Computed values

When cubic perovskite SrCoO3 (space group Pm-3m, cubic) is calculated with MACE-MPA-0 (machine-learned potential), the unit cell volume is 58.45 Å³ and the number of atoms in the cell is 5. When CaAuAlSi2 (space group I-4m2, tetragonal) is calculated with mBEEF, the unit cell volume (10 atoms) is 184.9 Å³ and the volume per atom is 18.49 Å³. When ScGa2AlN4 (space group Cmmm) is calculated with MACE-MPA-0 (machine-learned potential), the unit cell volume (16 atoms) is 158.8 Å³. We ran PET-OMat-S+D3(BJ) (machine-learned potential) on orthorhombic Sb2Se3 (space group Pnma) and found that its unit cell volume is 527.9 Å³, its number of formula units Z is 4 and its volume per atom is 26.39 Å³. When Ta2W3Mo4 (space group P-3m1) is calculated with PET-OMat-S (machine-learned potential), the unit cell volume (9 atoms) is 147.2 Å³. When InGaAlP3 (space group Cm, monoclinic) is calculated with PBEsol+D3(BJ), the unit cell volume (12 atoms) is 260.0 Å³. We ran SevenNet-l3i5 (machine-learned potential) on Li2PdSe2 (space group Immm, orthorhombic) and found that its unit cell volume (10 atoms) is 213.0 Å³. When rocksalt CsH is calculated with DFT (PBEsol), the unit cell volume is 243.7 Å³ and the number of formula units Z is 4. We ran HISS on Ge5C3 (space group R3m, rhombohedral) and found that its unit cell volume (hexagonal axes, 24 atoms) is 360.2 Å³. When CdGePAs (space group I212121, orthorhombic) is calculated with r2SCAN meta-GGA, the unit cell volume is 380.9 Å³ and the number of atoms in the cell is 16. When Ti2TaMoRh2 (space group P4mm, tetragonal) is calculated with HSE12s, the unit cell volume (6 atoms) is 93.60 Å³. When Au3Ga (space group Pm-3m, cubic) is calculated with PET-OMAD-S (machine-learned potential), the unit cell volume (Z = 1) is 66.81 Å³ and the volume per atom is 16.70 Å³. We ran MACE-MPA-0 (machine-learned potential) on HfTi2B4 (space group Immm, orthorhombic) and found that its unit cell volume is 143.4 Å³ and its number of formula units Z is 2. When CoNi3 (space group P-6m2, hexagonal) is calculated with DFT (PBEsol), the unit cell volume is 41.52 Å³ and the number of formula units Z is 1. When CsBiSTe (space group R3m, rhombohedral) is calculated with HSE06 hybrid DFT, the unit cell volume (hexagonal axes, 12 atoms) is 425.6 Å³. We ran SevenNet-0+D3(BJ) (machine-learned potential) on YSi2NbO8 (space group I-4) and found that its unit cell volume (24 atoms) is 242.1 Å³ and its volume per atom is 10.09 Å³. We ran r2SCAN meta-GGA on YCo6Ge6 (space group Immm, orthorhombic) and found that its unit cell volume (26 atoms) is 347.1 Å³. When C3Si (space group P-4m2, tetragonal) is calculated with GFN1-xTB (tight binding), the unit cell volume is 32.83 Å³ and the number of atoms in the cell is 4. When InGaPBi (space group P3m1, trigonal) is calculated with r2SCAN+D3(BJ), the unit cell volume (Z = 1) is 112.6 Å³ and the volume per atom is 28.15 Å³. When NbBiCl (space group P3m1, trigonal) is calculated with optB88-vdW, the unit cell volume (3 atoms) is 71.42 Å³. We ran r2SCAN+D3(BJ)-ATM on YInV2O8 (space group I-4m2, tetragonal) and found that its unit cell volume is 304.6 Å³, its number of formula units Z is 2 and its volume per atom is 12.69 Å³. We ran HSE06 hybrid DFT on Cu2CdGeO4 (space group Pmn21) and found that its unit cell volume (16 atoms) is 206.9 Å³. We ran HSE06 hybrid DFT on YSc3Ga2N6 (space group P2/m, monoclinic) and found that its unit cell volume is 135.7 Å³ and its number of formula units Z is 1. When Ni2AgCuIn2 (space group P-6m2, hexagonal) is calculated with DFT (PBEsol), the unit cell volume is 90.54 Å³ and the number of atoms in the cell is 6.